{"formula": "Al2GaNi5", "sg": "No. 139", "xc": "DFT-r2SCAN", "Al NQCC (absolute value) [MHz]": 0.227, "highest-frequency Al NQR line [MHz]": 0.068}
{"formula": "ZnRhNiCa2", "sg": "No. 44", "xc": "DFT-r2SCAN", "Ni NQCC (absolute value) [MHz]": 17.2, "highest-frequency Ni NQR line [MHz]": 8.76, "principal EFG component Vzz at the Rh site [×10²¹ V/m²]": -9.40, "Rh quadrupolar asymmetry parameter ηQ": 0.52, "principal EFG component Vzz at the Zn site [×10²¹ V/m²]": 7.67, "Zn quadrupolar asymmetry parameter ηQ": 0.61}
{"formula": "Al4InAg3Ba2", "sg": "No. 115", "xc": "DFT-r2SCAN", "In NQCC (absolute value) [MHz]": 144, "highest-frequency In NQR line [MHz]": 24.0}
{"formula": "CaMnTi(PO4)3", "sg": "Cc", "xc": "r2SCAN+U", "Mn NQCC (absolute value) [MHz]": 55.0, "highest-frequency Mn NQR line [MHz]": 15.6, "principal EFG component Vzz at the Ti site [×10²¹ V/m²]": -0.82, "Ti quadrupolar asymmetry parameter ηQ": 0.52, "Ti NQCC (absolute value) [MHz]": 4.89, "highest-frequency Ti NQR line [MHz]": 1.02}
{"formula": "CsNa3(NO3)4", "sg": "R32", "xc": "DFT-r2SCAN", "Na NQCC (absolute value) [MHz]": 0.835, "highest-frequency Na NQR line [MHz]": 0.463}
{"formula": "AlPtSc", "sg": "No. 62", "xc": "DFT-r2SCAN", "Al NQCC (absolute value) [MHz]": 5.05, "highest-frequency Al NQR line [MHz]": 1.37}
{"formula": "In3Ti4Zr", "sg": "No. 123", "xc": "DFT-r2SCAN", "Ti NQCC (absolute value) [MHz]": 11.1, "highest-frequency Ti NQR line [MHz]": 2.33}
{"formula": "Ga3Ir4TiLa2", "sg": "No. 115", "xc": "DFT-r2SCAN", "Ti NQCC (absolute value) [MHz]": 4.45, "highest-frequency Ti NQR line [MHz]": 0.953}